DFT results

We ran DFT (r2SCAN) on AlH3 [Pnnm] and found that its distance to the convex hull is 15 meV/atom, its cohesion energy is 2.70 eV atom⁻¹ and its ρ is 1.31 g cm⁻³. Experimentally, AlH3 (R-3c) has a cohesive energy of 2.67 eV per atom and a density of 1.48 g/cm³.
When SrVO3 [No. 2] is calculated with r²SCAN+U, the distance to the convex hull is 80 meV/atom and the ρ is 4.29 g cm⁻³.
We ran DFT (r2SCAN) on KLiNd2Mo4O16 [No. 15] (remark: 4f levels left out) and found that its distance to the convex hull is 0.0 meV/atom and its ρ is 4.85 g cm⁻³.
We ran DFT (r2SCAN) on KNpF6 [P-31c] and found that its distance to the convex hull is 2 meV/atom, its cohesion energy is 4.83 eV atom⁻¹, its ρ is 4.05 g cm⁻³ and its energy of formation including the spin-orbit interaction is -3.511 eV atom⁻¹.
When Na3(CO3)Cl [No. 167] is calculated with DFT (r2SCAN), the distance to the convex hull is 17 meV/atom, the cohesion energy is 4.50 eV atom⁻¹ and the ρ is 2.41 g cm⁻³.
When RbKZnPb [No. 38] is calculated with DFT (r2SCAN), the distance to the convex hull is 11 meV/atom, the cohesion energy is 1.68 eV atom⁻¹, the ρ is 4.27 g cm⁻³ and the energy of formation including the spin-orbit interaction is -0.217 eV atom⁻¹.
We ran DFT (r2SCAN) on Rb4BeO3 [P-1] and found that its distance to the convex hull is 0.0 meV/atom, its cohesion energy is 3.56 eV atom⁻¹ and its ρ is 4.09 g cm⁻³.
We ran DFT (r2SCAN) on NaZn(CO3)(OH) [No. 7] and found that its distance to the convex hull is 0.0 meV/atom, its cohesion energy is 4.59 eV atom⁻¹ and its ρ is 3.28 g cm⁻³.
We ran r²SCAN+U+rVV10 on RbVBr3 [No. 165] and found that its distance to the convex hull is 0.0 meV/atom and its ρ is 4.22 g cm⁻³.
We ran r²SCAN+rVV10 on CaZn2Sb2 [P-3m1] and found that its distance to the convex hull is 0.0 meV/atom, its cohesion energy is 2.79 eV atom⁻¹, its ρ is 5.48 g cm⁻³ and its energy of formation including the spin-orbit interaction is -0.552 eV atom⁻¹.
We ran r²SCAN+rVV10 on K3Ce2NpSe6 [No. 12] and found that its distance to the convex hull is 0.0 meV/atom, its cohesion energy is 4.67 eV atom⁻¹, its ρ is 4.97 g cm⁻³ and its energy of formation including the spin-orbit interaction is -1.937 eV atom⁻¹.
We ran DFT (r2SCAN) on Ba4TbSbO8 [Cmmm] (remark: 4f levels left out) and found that its distance to the convex hull is 0.0 meV/atom, its ρ is 6.62 g cm⁻³ and its energy of formation including the spin-orbit interaction is -2.899 eV atom⁻¹.
We ran r²SCAN+rVV10 on PdSCl4 [No. 15] and found that its distance to the convex hull is 155 meV/atom, its cohesion energy is 2.50 eV atom⁻¹ and its ρ is 2.03 g cm⁻³.
When SrDyAgSe3 [No. 11] is calculated with r²SCAN+rVV10 (remark: 4f levels left out), the distance to the convex hull is 0.0 meV/atom and the ρ is 6.38 g cm⁻³.
We ran r²SCAN+rVV10 on Pb2AcPaS6 [No. 146] and found that its distance to the convex hull is 62 meV/atom, its cohesion energy is 5.02 eV atom⁻¹, its ρ is 6.11 g cm⁻³ and its energy of formation including the spin-orbit interaction is -1.432 eV atom⁻¹.
We ran r²SCAN+rVV10 on C16H16N2O2Pd [No. 14] and found that its distance to the convex hull is 189 meV/atom, its cohesion energy is 5.00 eV atom⁻¹ and its ρ is 1.89 g cm⁻³.
When ordered In0.5Ga0.5F2 [No. 15] is calculated with r²SCAN+rVV10, the distance to the convex hull is 62 meV/atom, the cohesion energy is 4.07 eV atom⁻¹ and the ρ is 3.91 g cm⁻³.
When Lu6CoBr10 [No. 2] is calculated with r²SCAN+rVV10, the distance to the convex hull is 7 meV/atom, the cohesion energy is 4.45 eV atom⁻¹ and the ρ is 6.54 g cm⁻³.
We ran r²SCAN+U+rVV10 on CoO2 [Cm] and found that its distance to the convex hull is 200 meV/atom and its ρ is 5.10 g cm⁻³.
When RaMn2P2 [No. 139] is calculated with DFT (r2SCAN), the distance to the convex hull is 0.0 meV/atom, the cohesion energy is 3.94 eV atom⁻¹, the ρ is 5.94 g cm⁻³ and the energy of formation including the spin-orbit interaction is -0.999 eV atom⁻¹.
When ponomarevite (K4Cu4OCl10) is calculated with r²SCAN+U, the distance to the convex hull is 0.0 meV/atom and the ρ is 2.74 g cm⁻³. In experiments on it, the density is 2.78 g/cm³ (ponomarevite, measured specific gravity).
We ran DFT (r2SCAN) on NaY2AgS4 [Imma] and found that its distance to the convex hull is 22 meV/atom, its cohesion energy is 4.83 eV atom⁻¹ and its ρ is 4.11 g cm⁻³.
When Ruddlesden-Popper Rb3Cd2Cl7 is calculated with r²SCAN+rVV10, the distance to the convex hull is 15 meV/atom, the cohesion energy is 3.09 eV atom⁻¹ and the ρ is 3.44 g cm⁻³.
We ran r²SCAN+rVV10 on Y2OTe2 [No. 72] and found that its distance to the convex hull is 102 meV/atom, its cohesion energy is 5.70 eV atom⁻¹, its ρ is 6.01 g cm⁻³ and its energy of formation including the spin-orbit interaction is -2.386 eV atom⁻¹.